tetragonal SrAg₂S₂ (strontium silver sulfide) [I4₁/amd] by r2SCAN => electronic permittivity 5.73, ionic permittivity 6.39, refractive index 2.39, birefringence 0.006, reflectance below the gap 0.169, electronic polarisability 17.4 Å³ per formula unit
NaMnFe2(PO4)3 [C2/c] by HSE06 => electronic permittivity 3.26, refractive index 1.81, birefringence 0.073, reflectance below the gap 0.083, electronic polarisability 22.6 Å³ per formula unit; vs lab value: refractive index 1.782 (alluaudite, at 589 nm, least principal value, natural sample, Fe/Mn = 2.29)
double perovskite Sr₂CuWO₆ by r²SCAN and HSE06 => electronic permittivity 4.41, ionic permittivity 18.3, refractive index 2.10, birefringence 0.109, reflectance below the gap 0.126, electronic polarisability 15.8 Å³ per formula unit
La3AsO3 [C2/m] by r2SCAN => electronic permittivity 6.97, ionic permittivity 21.0, refractive index 2.64, birefringence 0.421, reflectance below the gap 0.203, electronic polarisability 23.5 Å³ per formula unit
monoclinic Cu₃O₂F₂ [P2₁/c] by r²SCAN and HSE06 => electronic permittivity 3.57, ionic permittivity 3.68, refractive index 1.89, birefringence 0.065, reflectance below the gap 0.095, electronic polarisability 8.78 Å³ per formula unit
orthorhombic Y₂Se₃ (yttrium selenide) [Fddd] by HSE06 => electronic permittivity 6.02, refractive index 2.45, birefringence 0.043, reflectance below the gap 0.177, electronic polarisability 21.3 Å³ per formula unit
InHf3F15 [R-3c] by r2SCAN => electronic permittivity 2.55, ionic permittivity 6.16, refractive index 1.60, birefringence 0.001, reflectance below the gap 0.053, electronic polarisability 18.9 Å³ per formula unit
double perovskite Ba₂LuSbO₆ by r²SCAN0 => electronic permittivity 3.67, lowest optical vibration at Γ 80 cm⁻¹, highest vibration at Γ, with the longitudinal shift 799 cm⁻¹
weberite-type Y₃TaO₇ [C222₁] by r2SCAN => electronic permittivity 4.19, lowest optical vibration at Γ 86 cm⁻¹, highest vibration at Γ, with the longitudinal shift 894 cm⁻¹, mean frequency of the polar vibrations 201 cm⁻¹
orthorhombic Rb₂AgI₃ (rubidium silver iodide) [Pnma] by r²SCAN and r²SCAN+rVV10 => electronic permittivity 3.36, ionic permittivity 2.24, refractive index 1.83, birefringence 0.039, reflectance below the gap 0.086, electronic polarisability 25.7 Å³ per formula unit
RbRuF6 [R-3m] by r²SCAN and HSE06 (remark: has imaginary modes) => electronic permittivity 2.28, refractive index 1.51, birefringence 0.028, reflectance below the gap 0.041, electronic polarisability 9.25 Å³ per formula unit, highest polar longitudinal frequency 708 cm-1
monoclinic CaAl₂SiO₆ [Cc] by HSE06 => electronic permittivity 2.92, refractive index 1.71, birefringence 0.031, reflectance below the gap 0.068, electronic polarisability 9.80 Å³ per formula unit; vs lab value: CaAl2SiO6 (clinopyroxene, C2/c): refractive index 1.735 (at 589 nm, greatest principal value)